At the r2SCAN+rVV10 level, Cs4Pm3HoS8 in R-3m shows a formation energy of -2.1 eV/atom. According to r2SCAN+rVV10, PCl₃ in Pnma has an elastic constant (C44) of 5.4 GPa, an elastic constant (C55) of 3.0 GPa and an elastic constant (C66) of 5.1 GPa. According to r2SCAN+rVV10, Rb₂AgNbTe₄ in Fddd has a volume of 37 Å³/atom. At the r²SCAN level, Sc₂Ga₃N₅ in Pmn2₁ shows a formation energy of -1.0 eV/atom.